Q: What does r2SCAN+rVV10 give for a film of V(110) on Al-terminated Ti2AlN(0001) (211 MAX structure)?
A: The separation work is 3.98 J m-2, the adhesion work (no more than twice the surface energy of the metal) is 3.98 J m-2, the θ_c is 69 ° and the interface distance d_int is 2.18 Å.